Q: What does rev-vdW-DF2 give for a 2D form of FeBr₂ (parallel-stacked bilayer, Br on top of Fe)?
A: The DOS near EF (about ±0.2 eV) is 0.951 states/eV per atom, the degree of spin polarisation around EF is -100 % and the maximum local spin moment is 3.452 μ_B.

Q: What does DFT-PBEsol give for rock-salt YAs [Fm3̄m]?
A: The DOS near EF (about ±0.2 eV) is 0.117 states/eV per atom, the Hill shear modulus is 54.15 GPa, the Young's modulus (Voigt–Reuss–Hill average) is 133.4 GPa, the elastic stiffness c11 is 200.2 GPa, the elastic stiffness c12 is 24.15 GPa and the elastic stiffness c44 is 38.68 GPa.

Task: estimate the DFT-PBEsol result for L12 Ni₃Pt.
Answer: DOS near EF (about ±0.2 eV) 1.649 states/eV per atom, average band velocity magnitude at EF 2.557 10⁵ m/s, degree of spin polarisation around EF -61.10 %, maximum local spin moment 0.640 μ_B, isotropically averaged Drude plasma energy 6.577 eV and mean ρ0 × λ over crystal directions 4.455 10⁻¹⁶ Ω m²

Q: What does DFT-PBE give for a (11-20) film of TaC (about 11 Å thick, with Ge for the outermost C)?
A: The DOS near EF (about ±0.2 eV) is 0.763 states/eV per atom.